monoclinic Ca4Au5Ge3 (space group Cm, no. 8) by DFT-r2SCAN → total spin moment 0.00 μB per formula unit
thorium brannerite (ThTi2O6) by r2SCAN+U → total magnetic moment 0.00 μB/formula unit
BaAg2SiS4 (space group I222) by r2SCAN+rVV10 → total spin moment 0.00 μB per formula unit
EuCo2Si2 (space group I4/mmm) by DFT-r2SCAN → magnetic moment per formula unit 6.91 μB
cubic Hf3N4 by DFT-r2SCAN → total spin moment per formula unit 0.00 μB
orthorhombic BaSrMgSi2 (space group Amm2, no. 38) by DFT-r2SCAN → net moment per formula unit 0.00 μB
MnCr2Se2S2 (space group F-43m) by DFT-r2SCAN → total magnetic moment 6.00 μB per formula unit
cubic Ag3SO4 (space group Fm-3m, no. 225) by DFT (LDA) → total spin moment per formula unit 0.00 μB
monoclinic V3MnO8 (space group Cm, no. 8) by DFT-r2SCAN → total magnetic moment per formula unit 6.0 μB
orthorhombic Nb3VO8 (space group Pmmm, no. 47) by DFT-PBEsol (remark: another spin order may be lower) → magnetic moment per formula unit 2.27 μB
hexagonal CaAuAs (space group P63/mmc, no. 194) by DFT-r2SCAN → total spin moment per formula unit 0.00 μB
BiVWO6 (space group Pna21) by r2SCAN+U → net magnetic moment 2.00 μB/formula unit
triclinic Ca2LaRuO6 (space group P-1, no. 2) by DFT-PBEsol (remark: not the ground state) → magnetic moment per formula unit 3.0 μB
cubic YbB6 (space group Pm-3m, no. 221) by AM05 → total magnetic moment per formula unit 0.00 μB
YNi3Ga2 (space group P6/mmm) by DFT-PBE → magnetic moment 0.00 μB/formula unit
tetragonal ZnBeTe2 (space group P-4m2, no. 115) by DFT-HSE06 → net magnetic moment 0.00 μB/formula unit